{"formula": "tetragonal MgFeIr6", "sg": "P4/mmm, #123", "xc": "r2SCAN + SOC", "MAE/V [MJ/m³]": 4.24}
{"formula": "tetragonal Ca2MnPt7P3", "sg": "I-4m2, #119", "xc": "r2SCAN + SOC", "MAE/V [MJ/m³]": -1.34, "anisotropy energy E_ani [meV per magnetic atom]": -1.8, "magnetization due to electron spin [T]": 0.25}